At the r2SCAN meta-GGA level, Cu2Al2TeSe3 [C2, monoclinic] shows an elastic stiffness constant C46 of 0.4 GPa.